DFT results

According to MACE-MPA-0 (machine-learned potential), Mo₄W₃ in No. 42 (-1.6% uniaxial strain along [001]) has a total energy per atom referenced to zero strain of 4.435 meV/atom and an axial stress under uniaxial loading (tensile positive) of -5.642 GPa.
At the HSE06 level, a Te substitutional on S (TeS) (site 1 of 3) in wurtzite-stannite SnZnCu₂S₄ (1 in 16) shows a computed HOMO-LUMO energy gap ΔE_HL of 1.052 eV.
At the r2SCAN+rVV10 with HSE06 band edges level, an O substitutional on P (OP) in HgNa₄P₂ in No. 166 (remark: further charges may be stable) shows a no-phonon line energy for hole trapping by the defect in charge state -1 of 0.97 eV, a Franck-Condon shift d_FC for capture of a hole by a center of charge -1 of 0.58 eV, a ⟨ħω⟩ (h⁺ capture, initial q = -1) of 14 meV and a classical hole capture barrier (q = -1) of 0.06 eV.
According to r2SCAN and r2SCAN+rVV10, cristobalite-like GeSe₂ in No. 122 has a largest linear electro-optic coefficient of 7.74 pm/V, a maximum electro-optic figure of merit n³r of 142 pm/V and a maximum n³r/ε with ε along the applied field of 14.8 pm/V.
At the r2SCAN+U level, FeLaO₄ in No. 141 shows a T_CW of 63 K.
At the r2SCAN+rVV10 level, rhombohedral Bi₂Se₃ shows a barrier height for layer gliding of 2.60 meV Å⁻².
At the r2SCAN level, ilmenite SnZnO₃ shows a temperature derivative of the valence band maximum energy at 300 K without thermal expansion of 0.36 meV/K, a shift of the valence band top due to zero-point vibrations in a fixed cell of 267 meV and an electron–phonon renormalisation of the valence band maximum at 300 K with fixed lattice parameters of 324 meV.
At the r2SCAN level, La11Ni4Al9 in Cmmm shows an unscreened plasma frequency of 2.39 eV, a r.m.s. Fermi speed of 3.01 ×10⁵ m/s, a ρ·λ of 28.4 ×10⁻¹⁶ Ω m², a smallest intraband plasma frequency of 1.60 eV, a maximum plasma frequency of 3.46 eV and a ρλ along the most favorable axis of 14.4 ×10⁻¹⁶ Ω m².
According to r2SCAN, GaAlIn₂Se₆ in No. 1 (at 2 GPa) has a static dielectric constant ε_0 of 10.3.
At the r2SCAN+rVV10 level, YTc2Si in Cmcm shows an elastic shear modulus of 77 GPa and a Young's modulus of elasticity of 191 GPa.
At the r2SCAN with HSE06 band edges level, a Si substitutional on As (SiAs) in SrZr₄As₆O₂₄ in No. 148 (remark: further charges may be stable) shows an emission linewidth at 300 K for electron capture by the 0 charge state of 0.71 eV.
According to r2SCAN+rVV10, SnCa₃I₂ in No. 71 has an energy spacing of the two uppermost valence bands of 0.83 eV.
According to r2SCAN, ZnTi₆C₄ in No. 63 has an EFG V_zz (Zn) of 1.74 ×10²¹ V/m², an asymmetry parameter η of the Zn EFG tensor of 0.98, an absolute value of the nuclear quadrupole coupling constant of zinc of 5.14 MHz and a frequency of the uppermost Zn NQR line of 1.37 MHz.
At the r2SCAN+rVV10 level, C₁₄H₁₄Cu₂I₂N₄ in No. 15 shows a formation energy of -0.02 eV atom⁻¹.
According to HSE06, a Co substitutional on Mg (CoMg) in MgGeTeO₆ in No. 163 has a transition level ε(0/+) measured from the VBM of 1.03 eV and a donor ionization energy (0/+) of 3.70 eV.
According to r2SCAN+rVV10, TlCaSBr in R3m has an effective mass of electrons of 1.20 m_e.